DFT results

orthorhombic NbInBa4O8 (space group #65); r²SCAN; mean phonon frequency (Ba): 102 cm-1; mean phonon frequency (In): 183 cm-1; mean phonon frequency (Nb): 255 cm-1; mean phonon frequency (O): 346 cm-1
Na3Rh(NO2)6 (space group R-3m); r²SCAN; mean phonon frequency (Na): 173 cm-1; mean phonon frequency (Rh): 237 cm-1; mean phonon frequency (N): 827 cm-1; mean phonon frequency (O): 461 cm-1
monoclinic SnHPO4 (space group #14); r2SCAN+rVV10; mean phonon frequency (Sn): 109 cm-1; mean phonon frequency (H): 1566 cm-1; mean phonon frequency (P): 629 cm-1; mean phonon frequency (O): 491 cm-1
tetragonal YOF (space group P4/nmm); r²SCAN; mean phonon frequency (Y): 195 cm-1; mean phonon frequency (O): 449 cm-1; mean phonon frequency (F): 251 cm-1
rhombohedral GaFeF6 (space group #148); r2SCAN+U; mean phonon frequency (Fe): 283 cm-1; mean phonon frequency (Ga): 258 cm-1; mean phonon frequency (F): 317 cm-1
Al2BiP (space group I-42d); r2SCAN+rVV10; mean phonon frequency (Al): 284 cm-1; mean phonon frequency (Bi): 87 cm-1; mean phonon frequency (P): 286 cm-1
tetragonal SnBe2GeAs4 (space group #82); r²SCAN; mean phonon frequency (Be): 469 cm-1; mean phonon frequency (Sn): 145 cm-1; mean phonon frequency (Ge): 193 cm-1; mean phonon frequency (As): 179 cm-1
VCoSi (space group F-43m); r²SCAN; mean phonon frequency (V): 272 cm-1; mean phonon frequency (Co): 264 cm-1; mean phonon frequency (Si): 344 cm-1
monoclinic Fe2Dy2Si2C (space group #12); r²SCAN; mean phonon frequency (Dy): 115 cm-1; mean phonon frequency (Fe): 251 cm-1; mean phonon frequency (Si): 301 cm-1; mean phonon frequency (C): 555 cm-1
FeMgSiO4 olivine; r2SCAN+U; mean phonon frequency (Mg): 327 cm-1; mean phonon frequency (Fe): 199 cm-1; mean phonon frequency (Si): 587 cm-1; mean phonon frequency (O): 492 cm-1
cubic Pd2La2O7 (space group #227); r²SCAN; mean phonon frequency (La): 137 cm-1; mean phonon frequency (Pd): 240 cm-1; mean phonon frequency (O): 416 cm-1
orthorhombic NbAgRb2S4 (space group #70); r2SCAN+rVV10; mean phonon frequency (Rb): 66 cm-1; mean phonon frequency (Ag): 84 cm-1; mean phonon frequency (Nb): 224 cm-1; mean phonon frequency (S): 227 cm-1